DFT results

## CrIr3 [P63/mmc]
r2SCAN results
net magnetic moment: 0.94 μB per formula unit

## HgSi2O4Cl2 [P-1]
r²SCAN+rVV10 results
total magnetic moment: 0.00 μB per formula unit

## CuGa2Te4 [I-42m]
r2SCAN results
total spin moment per formula unit: 0.00 μB

## Nb3Ga2 [P4/mbm]
r2SCAN results
magnetic moment: 0.00 μB/formula unit

## PbAl2O4 [Ama2]
r2SCAN results
net magnetic moment: 0.00 μB/formula unit

## Pb2DyTaO6 [C2]
PBEsol results
remark: 4f moments left out
total magnetic moment: 0.00 μB per formula unit

## MnPdPtO6 [P-31c]
r²SCAN+rVV10 results
remark: other calculations of this phase find no net moment
total spin moment: 3.00 μB per formula unit

## Zr3FeSe6 [R-3]
PBEsol results
remark: another spin order may be lower
net moment per formula unit: 2.68 μB

## C14 TiFe2
RPBE results
total spin moment: 1.49 μB per formula unit

## CrVO4-III
SCAN results
remark: not the ground state
total magnetic moment per formula unit: 3.0 μB

## TiRuO4 [Cmmm]
r²SCAN+rVV10 results
remark: other calculations of this phase find no net moment
magnetic moment: 1.98 μB/formula unit

## PaO2Cl [P-3m1]
r²SCAN+rVV10 results
total magnetic moment: 0.00 μB per formula unit

## CoIrAg [I4mm]
TPSS results
remark: another spin order may be lower
magnetic moment: 2.18 μB/formula unit

## Ru2I3Br3 [Pm]
r²SCAN+rVV10 results
net magnetic moment: 0.00 μB per formula unit

## Li7AlNb2O10 [P-1]
r2SCAN results
magnetic moment per formula unit: 0.00 μB

## CrMn2Pd [Fm-3m]
PBEsol results
remark: doubtful
net magnetic moment: 4.73 μB per formula unit